First-principles data

According to PBEsol, tetragonal Zr₂Ta₅ [I4/mmm] has a D(E) averaged from about 0.2 eV below to about 0.2 eV above E_F of 1.372 states/eV per atom. At the r2SCAN level, BaNiAuGa2 [P4/nmm] shows an EFG V_zz (Ba) of -0.95 ×10²¹ V/m², an asymmetry parameter of the electric field gradient at Ba of 0.00, an absolute value of eQV_zz/h at the barium nucleus of 5.43 MHz, a position of the highest-frequency peak in the barium NQR spectrum of 2.71 MHz, an EFG V_zz (Ni) of 1.63 ×10²¹ V/m² and an asymmetry parameter of the electric field gradient at Ni of 0.00. At the PBEsol level, orthorhombic Hg₃STe₂ [Cmc2₁] shows a heat of formation of -0.15 eV per atom. At the r2SCAN level, orthorhombic SrPdZn [Pnma] shows a percentage lattice strain Δa/a at 1% volume dilatation of 0.45, a Δb/b (%) per 1% ΔV/V of 0.25 and a % change in c per 1% change in cell volume of 0.30. At the r2SCAN+rVV10 level, tetragonal Ba₂HI₂F [P4̄m2] (at 600 kelvin) shows a lattice contribution to the thermal conductivity of 1.0 W/m-K, a lattice thermal conductivity κ_l in the absence of isotopic disorder of 1.0 W/m-K, a lattice thermal conductivity at a grain size of 100 nm of 0.91 W/m-K, a thermal diffusivity due to phonons of 0.72 mm²/s, a volumetric specific heat at constant volume of 1.39 MJ/(m³ K) and a specific-heat-weighted anharmonic phonon linewidth in percent of frequency of 8.0. At the HSEsol level, the (001) surface of orthorhombic MgScNi [Cmcm] (t_film = 9.4 Å) shows a D(E) averaged from about 0.2 eV below to about 0.2 eV above E_F of 0.610 states/eV per atom. According to r2SCAN, orthorhombic Ca₄Ga₃Si [Pmm2] has an ε″ (interband, 0.5 eV) of 16, an ε″ (interband, 0.75 eV) of 11, an ε″ (interband, 1 eV) of 13, an ε″ (interband, 1.25 eV) of 15, an ε″ (interband, 1.5 eV) of 17 and an ε″ (interband, 2 eV) of 18. According to r2SCAN+U, monoclinic SrMn(AsO₄)₂ [C2/m] has a m_e* (DOS) of 18 m_0, an electron effective density of states (Nc) at 300 K of 1.9e+21 cm^-3, a spacing of the two lowest conduction bands in the spin channel of the CBM of 0.11 eV, a m_h* of 4.9 m_0, an effective hole mass for density of states calculations of 7.3 m_0 and an effective DOS N_v (T = 300 K) of 5e+20 cm^-3.